Computed values

Formula	Theory	Electron ⟨v⟩ over the first 50 nm travelled at F = 100 kV/cm [10⁷ cm/s]	Drift velocity of electrons in an electric field of 100 kV/cm [10⁷ cm/s]
wurtzite ZnSe	ensemble Monte Carlo (on r²SCAN's valleys corrected by HSE06)	3.52	0.86